Computed values

We ran r2SCAN on PdCu4Al5 in P4/mmm, tetragonal and found that its Fermi-level DOS projected onto Pd 4d orbitals (per eV per Pd atom) is 0.098, its Fermi-level DOS projected onto Cu 3d orbitals (per eV per Cu atom) is 0.064 and its Fermi-level DOS projected onto Al 3p orbitals (per eV per Al atom) is 0.19.